Al was studied in LDA, where its conventional cell volume (4 atoms) equals 63.18 Å³ and its volume per atom equals 15.79 Å³.

Ga2VPO8 (P-4) was studied in GGA-PBEsol, where its cell volume equals 202.3 Å³, its number of atoms in the cell equals 12 and its volume per atom equals 16.86 Å³.

Within GGA-PBE, Hf3Ni4 (R-3) is found to have a cell volume V (hexagonal axes, Z = 6) of 645.2 Å³ and a volume per atom of 15.36 Å³.

Within r²SCAN, VNiPt14 (P4/mmm) is found to have a conventional cell volume (16 atoms) of 238.2 Å³ and a volume per atom of 14.89 Å³.